Simulation summary

| Crystal | Symmetry | System | Method | Remark | Result |
|---|---|---|---|---|---|
| Hf2AuC | P63/mmc | - | r²SCAN | - | intraband plasma frequency 3.98 eV; root mean square (RMS) electron velocity on the Fermi surface 3.65 ×10⁵ m/s; product of electrical resistivity ρ and carrier mean free path λ 12.2 ×10⁻¹⁶ Ω m²; lowest Drude plasma frequency 3.50 eV; largest principal plasma frequency 4.20 eV; ρλ along the most favorable axis 11.1 ×10⁻¹⁶ Ω m² |
| LiNO3 (lithium nitrate) | R-3c | mobile electrons | HSE06+SOC | - | 900 K Seebeck coefficient when doped to 1e+18 carriers per cubic centimeter -827 μV K⁻¹; 900 K Seebeck coefficient when doped to 1e+19 carriers per cubic centimeter -629 μV K⁻¹; 900 K Seebeck coefficient when doped to 1e+20 carriers per cubic centimeter -431 μV K⁻¹; 900 K Seebeck coefficient when doped to 1e+21 carriers per cubic centimeter -234 μV K⁻¹ |
| Pt6CuSn | Fm-3m | - | r²SCAN | - | minimum Pt–Cu interatomic distance 2.79 angstrom; shortest Pt–Pt bond length 2.79 angstrom; minimum Pt–Sn interatomic distance 2.79 angstrom |
| Sr6HfSe8 | Fm-3m | - | r2SCAN+rVV10 | - | magnetic moment per atom 0.00 μB/atom |
| InGaPAs | R3m | -1.5% (0001) biaxial strain | r²SCAN | - | calculated band gap Eg 0.48 eV |
| AgZn5 | Cmmm | -0.75% uniaxial strain along [010] | vdW-DF-cx | - | mean density of states in a window of roughly ±0.2 eV centred on EF 0.289 states/eV per atom |
| Ti4MnPd | P4/mmm | - | r²SCAN | - | real part of the relative permittivity at 633 nm -3.6; imaginary part of the relative permittivity at 633 nm 20 |
| Ag6AuF12 | P-1 | - | r²SCAN | - | mean atoms-in-molecules (AIM) basin volume for Ag 18.0 Å³; mean atoms-in-molecules (AIM) basin volume for Au 16.8 Å³; mean atoms-in-molecules (AIM) basin volume for F 13.7 Å³ |
| bixbyite dysprosia | - | O 1s core level, reference: IrO2, in space group 136 | r²SCAN | - | binding energy relative to the valence band maximum 527.46 eV; core-electron binding energy shift (ΔCEBE) -2.54 eV; initial-state shift -4.22 eV; final-state part of the XPS binding energy shift 1.69 eV |
| amorphous Al49P30B21 oxide | - | - | r2SCAN+rVV10 | a learned potential made the glass | harmonic specific heat at 100 K 0.270 J/g·K; harmonic specific heat at 150 K 0.426 J/g·K; harmonic specific heat at 200 K 0.562 J/g·K; harmonic specific heat at 250 K 0.676 J/g·K; harmonic specific heat at 300 K 0.772 J/g·K; harmonic specific heat at 400 K 0.916 J/g·K |
| epsilon-ferric oxyhydroxide | - | - | r2SCAN+U | - | u_rms(Fe) along a at 298 K 0.061 angstrom; Fe rms displacement from equilibrium along b, ⟨u_b²⟩^(1/2), at 298 K 0.067 angstrom; r.m.s. amplitude of thermal vibration of Fe along the c-axis at T = 298 K 0.063 angstrom; u_rms(O) along a at 298 K 0.072 angstrom; O rms displacement from equilibrium along b, ⟨u_b²⟩^(1/2), at 298 K 0.071 angstrom; r.m.s. amplitude of thermal vibration of O along the c-axis at T = 298 K 0.071 angstrom |
| bixbyite indium(III) oxide | - | C_O | r²SCAN | the host may rearrange around C_O(+4) | metastable transition level ε(4+/5+) measured from the VBM 0.19 eV |
| Sr2Al3Ge | Pmm2 | - | r²SCAN | - | rigidity modulus 38.6 GPa; Young's modulus E 91.0 GPa; Poisson's ratio (μ) 0.18; crystal density 3.38 g/cc; bulk modulus (K) 45.1 GPa; A^U 0.42 |
| CaUBr6 | C2/c | - | r2SCAN+rVV10 | - | minimum U–Br interatomic distance 2.78 angstrom; minimum Ca–Br interatomic distance 2.88 angstrom |
| orthorhombic GdAlO3(100) on top of orthorhombic Na2S5(011) | - | - | r2SCAN+rVV10 with HSE06 band edges | 4f levels left out | valence-band offset (film minus the substrate) -1.47 eV; conduction-band offset (film minus the substrate) 2.58 eV |
| Sb8Se3 | R-3m | (01-15) surface | r2SCAN+D4 | - | specific surface energy 0.43 J/m^2 |